According to r2SCAN+rVV10, C10H12N2O2 in P2_1, No. 4 has a distance to the next valence band of 0.06 eV.
At the r2SCAN shifted to the HSE06 gap level, Mg2CrTaN4 in P2/m, No. 10 shows a calculated onset above band gap of 0.06 eV, an onset of direct absorption at 10 per μm of 2.60 eV, a direct absorption at 589 nm of 4.2 per μm and an efficiency of an ideal solar cell 0.5 μm thick by direct absorption of 27.1 %.
At the DFT (PBEsol) level, Ag7CuAu in Cm shows a density of states within about 0.4 eV of the Fermi level of 0.262 states/eV per atom, a shear modulus (Hill average) of 32.13 GPa, a Young's modulus (Hill average) of 88.91 GPa, a highest zone-centre vibration of the computed cell of 192.0 cm⁻¹, an energy of mixing from Ag7Cu2 and Ag7Au2 in the C2/m structure of 0.953 meV/atom and a Poisson's ratio (Hill average) of 0.384.
At the r2SCAN+U level, VO2 (vanadium dioxide) in C2/c, No. 15 shows a nearest neighbours (V–O) of 1.66 Å.
At the hybrid DFT (HSE06) level, NaV3O8 (sodium trivanadate) in P2_1/m, No. 11 shows a calculated band gap of 2.99 eV.
According to r2SCAN+U+rVV10 shifted to the HSE06 gap, LiWCl6 in P1, No. 1 has a refractive index at long wavelengths of 2.16, an electronic permittivity of 4.65, a refractive index at 589 nm of 2.35, a birefringence at long wavelengths of 0.029, a birefringence at 589 nm of 0.151 and an onset of direct absorption at 1 per μm of 1.34 eV.
At the DFT (r2SCAN) level, iron-57 Mössbauer spectra of ordered VMnFeGe0.5Si0.5 in P-4m2, No. 115 shows an isomer shift against α-iron (Fe) of 0.11 mm/s, a quadrupole splitting (Fe) of -0.03 mm/s, a field gradient Vzz (Fe) of -0.187 ×10²¹ V/m² and a field gradient's asymmetry (Fe) of 0.46.
At the DFT (r2SCAN) level, Ti4TaPt5 in P4/mmm, No. 123 shows an elastic constant (C11) of 420 GPa, an elastic constant (C12) of 77.9 GPa, an elastic constant (C13) of 154 GPa, an elastic constant (C33) of 381 GPa, an elastic constant (C44) of 120 GPa and an elastic constant (C66) of 49.2 GPa.
According to DFT (r2SCAN), MnNi6Ga5 in Cmmm has an electrons per atom (filled shells, Ga 4p) of 2.5 and a band centre from the Fermi level (filled shells, Ga 4p) of -4.57 eV.
At the r2SCAN+U level, La2CuPdO6 in P2_1/c, No. 14 shows a quadrupole coupling size (Cu) of 105 MHz and a highest NQR line (Cu) of 52.7 MHz.
According to DFT (r2SCAN), TiV2C3 in P-3m1, No. 164 has a net moment of 0.00 μB/atom.
When LaB6 (Pm-3m) is measured, the Young's modulus is 479 GPa (298 K), the Poisson's ratio is 0.2, the C11 is 453.3 GPa (single crystal, 300 K, sound velocity) and the C12 is 18 GPa (single crystal, 200 K, ultrasonic). According to HSEsol, LaB6 (lanthanum hexaboride) in Pm-3m, No. 221 has an isotropic shear modulus of 139 GPa, an isotropic Young's modulus of 334 GPa, an isotropic Poisson's ratio of 0.203, an elastic constant C11 of 509 GPa, an elastic constant C12 of 26.6 GPa and an elastic constant C13 of 26.6 GPa.
According to r2SCAN with spin–orbit coupling, holes in CaBi6O4(PO4)4 in P-1 has a highest power factor over relaxation time (300 K) of 8.2 ×10¹⁰ W/(m K² s), a highest power factor over relaxation time (600 K) of 8.8 ×10¹⁰ W/(m K² s) and a highest power factor over relaxation time (900 K) of 9.7 ×10¹⁰ W/(m K² s).
At the DFT (r2SCAN) level, Y5ScIr6 in Cmmm, No. 65 shows an energy of formation of -0.88 eV/atom.
At the DFT (r2SCAN) level, ruthenium-99 Mössbauer spectra of Zr3NiRu2Ga3 in P-62m, No. 189 shows an isomer shift against Ru metal (Ru) of 0.02 mm/s, a quadrupole coupling (Ru) of 0.76 mm/s, a field gradient Vzz (Ru) of 9.85 ×10²¹ V/m² and a field gradient's asymmetry (Ru) of 0.00.
According to r2SCAN+rVV10 with HSE06 band edges, Fm-3m KBr(100) on Cmce P(010) has a valence offset (film less substrate) of -2.12 eV and a conduction offset (film less substrate) of 3.00 eV.